Simulation summary

Task: estimate the r2SCAN+U result for platinum cobaltate delafossite (CoPtO2).
Answer: vibrational entropy (50 K) 4.0 J/(mol K), vibrational entropy (100 K) 16.0 J/(mol K), vibrational entropy (200 K) 41.6 J/(mol K), vibrational entropy (298 K) 65.6 J/(mol K), vibrational entropy (600 K) 122.0 J/(mol K) and vibrational entropy (1000 K) 169.6 J/(mol K)

Task: estimate the r2SCAN+U result for Y₂MgMnO₆ (P2₁/c).
Answer: isochoric heat capacity (50 K) 18 J/(mol K), isochoric heat capacity (100 K) 63 J/(mol K), isochoric heat capacity (200 K) 144 J/(mol K), isochoric heat capacity (298 K) 188 J/(mol K), isochoric heat capacity (600 K) 231 J/(mol K) and isochoric heat capacity (1000 K) 242 J/(mol K)

Q: What does r2SCAN give for Ca₂YPt₄Ga₃ (P-4m2)?
A: The energy above hull is 91 meV/atom, the cohesive energy is 4.93 eV/atom, the states at Fermi level is 0.47 per eV per atom, the unenhanced Sommerfeld coefficient is 11.1 mJ/(mol K²), the density is 9.57 g/cm³ and the formation energy with spin-orbit coupling is -0.952 eV/atom.

Q: What does r2SCAN give for Ca3Cu (P4/mmm)?
A: The energy above hull is 70 meV/atom, the cohesive energy is 2.53 eV/atom, the states at Fermi level is 0.93 per eV per atom, the unenhanced Sommerfeld coefficient is 8.72 mJ/(mol K²) and the density is 2.40 g/cm³.